Simulation summary

MnRe5Cd2Ge4 (Cmmm) by optB86b-vdW (remark: not the ground state) => calculated bandgap 0.00 eV
HfZrVTe₆ (R3, #146) by HISS => calculated bandgap 0.00 eV
Sc₂Pt₂SbAs (Pm, #6) by DFT (r2SCAN) => calculated bandgap 0.20 eV
C₁₄H₄Se₁₂ (P2₁, #4), lattice fixed to that of C₁₄H₄S₁₂ by DD-r²SCANH => calculated bandgap 1.97 eV
Ga2Sn2S5 (Pna21), on the r2SCAN structure by hybrid DFT (HSE06) => calculated bandgap 2.33 eV [measured: Ga2Sn2S5 (orthorhombic): band gap = 2.14 eV]
LiB12 (I-42m) by DFT (r2SCAN) => calculated bandgap 0.00 eV
GaAl₃As₄ (P4̄3m, #215) by GW (G₀W₀@r²SCAN) => calculated bandgap 2.17 eV [measured: Ga0.25Al0.75As (alloy, F-43m): band gap = 2.0 eV (300 K, indirect, Schottky barrier photoresponse)]
MgAg₂GeS₄ (P4̄2m, #111), lattice fixed to that of MgAg₂SnS₄ by hybrid DFT (HSE06) => calculated bandgap 1.67 eV